Simulation summary

## B-niobium(V) oxide, O self-interstitial (O<sub>i</sub>), Δμ at the growth limit of lowest defect ΔH<sub>f</sub>
r²SCAN with HSE06 band edges results
energy of defect formation with the Fermi level at the gap centre: 2.85 eV

## melilite-type barium magnesium disilicate, substitutional Li impurity at the Mg site (LiMg), Δμ at the growth limit of lowest defect ΔH<sub>f</sub>
r²SCAN with HSE06 band edges results
remark: further charges may be stable
energy of defect formation with the Fermi level at the gap centre: 0.20 eV